When C7H5MnNO5 (P21/c) is calculated with r2SCAN+rVV10, the magnitude of e²qQ/h at the Mn site is 16.7 MHz and the highest-frequency Mn NQR line is 4.87 MHz.
We ran r²SCAN on ScHf2Ge2 (P4/mbm) and found that its magnitude of e²qQ/h at the Hf site is 615 MHz, its highest-frequency Hf NQR line is 130 MHz, its principal component of the electric field gradient at the germanium site is 6.84 ×10²¹ V/m², its asymmetry parameter of the electric field gradient at Ge is 0.09, its magnitude of e²qQ/h at the Ge site is 32.4 MHz and its highest-frequency Ge NQR line is 5.40 MHz.
When Hf2ZrZn (P2/m) is calculated with r²SCAN, the magnitude of e²qQ/h at the Zn site is 2.47 MHz and the highest-frequency Zn NQR line is 0.665 MHz.
We ran r2SCAN+rVV10 on SrEuI2F2 (P4mm, no. 99) and found that its magnitude of e²qQ/h at the Eu site is 180 MHz, its highest-frequency Eu NQR line is 53.9 MHz, its principal component of the electric field gradient at the fluorine site is 0.56 ×10²¹ V/m² and its asymmetry parameter of the electric field gradient at F is 0.21.
When CaZnSn (Pnma, no. 62) is calculated with r²SCAN, the magnitude of e²qQ/h at the Zn site is 8.69 MHz, the highest-frequency Zn NQR line is 2.59 MHz, the principal component of the electric field gradient at the tin site is -4.80 ×10²¹ V/m² and the asymmetry parameter of the electric field gradient at Sn is 0.82.
We ran r²SCAN on BaAc2ZnO5 (I4/mcm, no. 140) and found that its magnitude of e²qQ/h at the Zn site is 13.9 MHz, its highest-frequency Zn NQR line is 4.17 MHz, its principal component of the electric field gradient at the actinium site is 17.3 ×10²¹ V/m² and its asymmetry parameter of the electric field gradient at Ac is 0.36.
We ran r²SCAN on La4Ge2As (I-42d, no. 122) and found that its magnitude of e²qQ/h at the Ge site is 17.8 MHz, its highest-frequency Ge NQR line is 2.95 MHz, its principal component of the electric field gradient at the arsenic site is 6.39 ×10²¹ V/m², its asymmetry parameter of the electric field gradient at As is 0.00, its magnitude of e²qQ/h at the As site is 48.0 MHz and its highest-frequency As NQR line is 24.0 MHz.
We ran r2SCAN+rVV10 on Rb2CuHCl6 (I4/mmm) and found that its magnitude of e²qQ/h at the Cu site is 73.9 MHz, its highest-frequency Cu NQR line is 36.9 MHz, its principal component of the electric field gradient at the hydrogen site is 0.52 ×10²¹ V/m², its asymmetry parameter of the electric field gradient at H is 0.00, its magnitude of e²qQ/h at the H site is 0.036 MHz and its highest-frequency H NQR line is 0.027 MHz.
We ran r²SCAN on InTaSe2 (P-6m2, no. 187) and found that its magnitude of e²qQ/h at the Ta site is 922 MHz, its highest-frequency Ta NQR line is 198 MHz, its principal component of the electric field gradient at the selenium site is 2.05 ×10²¹ V/m² and its asymmetry parameter of the electric field gradient at Se is 0.00.
We ran r2SCAN+U on ZnMnGeO4 (Pnma, no. 62) and found that its magnitude of e²qQ/h at the Mn site is 18.2 MHz, its highest-frequency Mn NQR line is 5.28 MHz, its principal component of the electric field gradient at the germanium site is -4.75 ×10²¹ V/m², its asymmetry parameter of the electric field gradient at Ge is 0.89, its magnitude of e²qQ/h at the Ge site is 22.5 MHz and its highest-frequency Ge NQR line is 3.50 MHz.
When ScNi2RuB (P4/mmm, no. 123) is calculated with r²SCAN, the magnitude of e²qQ/h at the Ni site is 4.95 MHz, the highest-frequency Ni NQR line is 2.84 MHz, the principal component of the electric field gradient at the ruthenium site is -9.38 ×10²¹ V/m², the asymmetry parameter of the electric field gradient at Ru is 0.00, the magnitude of e²qQ/h at the Ru site is 104 MHz and the highest-frequency Ru NQR line is 31.3 MHz.
When Hf3Zr2Ni2 (C2/m) is calculated with r²SCAN, the magnitude of e²qQ/h at the Ni site is 19.1 MHz and the highest-frequency Ni NQR line is 10.3 MHz.
We ran r2SCAN+U on ilmenite-type CoMnO3 and found that its magnitude of e²qQ/h at the Mn site is 7.30 MHz, its highest-frequency Mn NQR line is 2.19 MHz, its principal component of the electric field gradient at the oxygen site is -6.58 ×10²¹ V/m², its asymmetry parameter of the electric field gradient at O is 0.12, its magnitude of e²qQ/h at the O site is 4.07 MHz and its highest-frequency O NQR line is 1.22 MHz.
When MgZnMn4S8 (C2/m, no. 12) is calculated with r²SCAN, the magnitude of e²qQ/h at the Zn site is 2.88 MHz and the highest-frequency Zn NQR line is 0.864 MHz.
When Ba2Ag3ZnGa4 (P-4m2, no. 115) is calculated with r²SCAN, the magnitude of e²qQ/h at the Zn site is 0.593 MHz and the highest-frequency Zn NQR line is 0.178 MHz.
We ran r²SCAN on TiVPt2 (P4/mmm, no. 123) and found that its magnitude of e²qQ/h at the V site is 3.21 MHz and its highest-frequency V NQR line is 0.681 MHz.
When La2RhAgZn (P2_1/m, no. 11) is calculated with r²SCAN, the magnitude of e²qQ/h at the Zn site is 15.4 MHz and the highest-frequency Zn NQR line is 4.62 MHz.
When Ni2S (C2/c, no. 15) is calculated with r²SCAN, the magnitude of e²qQ/h at the S site is 6.05 MHz and the highest-frequency S NQR line is 3.07 MHz.
When BaCe2ZnP4 (Cmcm, no. 63) is calculated with r2SCAN+rVV10, the magnitude of e²qQ/h at the Zn site is 4.91 MHz and the highest-frequency Zn NQR line is 1.45 MHz.
We ran r²SCAN on CuTaS3 (Pnma, no. 62) and found that its magnitude of e²qQ/h at the Ta site is 774 MHz and its highest-frequency Ta NQR line is 163 MHz.
When LaAuGaAl2 (Imm2, no. 44) is calculated with r²SCAN, the magnitude of e²qQ/h at the Ga site is 21.7 MHz and the highest-frequency Ga NQR line is 12.1 MHz.
When ZrTiCSb (P-3m1) is calculated with r²SCAN, the magnitude of e²qQ/h at the Ti site is 7.05 MHz, the highest-frequency Ti NQR line is 1.51 MHz, the principal component of the electric field gradient at the antimony site is -24.0 ×10²¹ V/m², the asymmetry parameter of the electric field gradient at Sb is 0.00, the magnitude of e²qQ/h at the Sb site is 315 MHz and the highest-frequency Sb NQR line is 94.5 MHz.
When VAlB4 (Immm, no. 71) is calculated with r²SCAN, the magnitude of e²qQ/h at the Al site is 2.72 MHz, the highest-frequency Al NQR line is 0.803 MHz, the principal component of the electric field gradient at the boron site is 0.91 ×10²¹ V/m², the asymmetry parameter of the electric field gradient at B is 0.30, the magnitude of e²qQ/h at the B site is 0.895 MHz and the highest-frequency B NQR line is 0.454 MHz.
When Ta3NbRu (C2/m, no. 12) is calculated with r²SCAN, the magnitude of e²qQ/h at the Ru site is 47.2 MHz and the highest-frequency Ru NQR line is 14.2 MHz.
When Li3BaSr2BiSb2 (Amm2, no. 38) is calculated with r2SCAN+rVV10, the magnitude of e²qQ/h at the Sr site is 40.1 MHz, the highest-frequency Sr NQR line is 6.68 MHz, the principal component of the electric field gradient at the bismuth site is -3.66 ×10²¹ V/m², the asymmetry parameter of the electric field gradient at Bi is 0.78, the magnitude of e²qQ/h at the Bi site is 37.4 MHz and the highest-frequency Bi NQR line is 5.91 MHz.
We ran r2SCAN+rVV10 on zinc tetracyanoborate (P-3m1, no. 164) and found that its magnitude of e²qQ/h at the B site is 0.172 MHz and its highest-frequency B NQR line is 0.086 MHz.
When LaCuSnS3 (P21/m) is calculated with r²SCAN, the magnitude of e²qQ/h at the Cu site is 9.81 MHz, the highest-frequency Cu NQR line is 5.58 MHz, the principal component of the electric field gradient at the tin site is -18.1 ×10²¹ V/m² and the asymmetry parameter of the electric field gradient at Sn is 0.05.
When Hf3NiIr2Zn2Al (Amm2, no. 38) is calculated with r²SCAN, the magnitude of e²qQ/h at the Zn site is 6.54 MHz, the highest-frequency Zn NQR line is 1.95 MHz, the principal component of the electric field gradient at the aluminum site is 0.62 ×10²¹ V/m², the asymmetry parameter of the electric field gradient at Al is 0.16, the magnitude of e²qQ/h at the Al site is 2.21 MHz and the highest-frequency Al NQR line is 0.659 MHz.
We ran r²SCAN on LaPd2GeP (I4mm, no. 107) and found that its magnitude of e²qQ/h at the Ge site is 30.1 MHz, its highest-frequency Ge NQR line is 5.02 MHz, its principal component of the electric field gradient at the phosphorus site is 4.30 ×10²¹ V/m² and its asymmetry parameter of the electric field gradient at P is 0.00.
We ran r2SCAN+rVV10 on Zn4AsPI2 (I-4) and found that its magnitude of e²qQ/h at the As site is 8.00 MHz, its highest-frequency As NQR line is 4.00 MHz, its principal component of the electric field gradient at the phosphorus site is 0.36 ×10²¹ V/m² and its asymmetry parameter of the electric field gradient at P is 0.00.
When Ba2RhSbN (P4/mmm, no. 123) is calculated with r2SCAN+rVV10, the magnitude of e²qQ/h at the N site is 3.16 MHz and the highest-frequency N NQR line is 2.37 MHz.
We ran r²SCAN on SrLaZnRuO6 (Pc, no. 7) and found that its magnitude of e²qQ/h at the La site is 49.5 MHz, its highest-frequency La NQR line is 10.3 MHz, its principal component of the electric field gradient at the zinc site is -0.37 ×10²¹ V/m², its asymmetry parameter of the electric field gradient at Zn is 0.81, its magnitude of e²qQ/h at the Zn site is 1.08 MHz and its highest-frequency Zn NQR line is 0.295 MHz.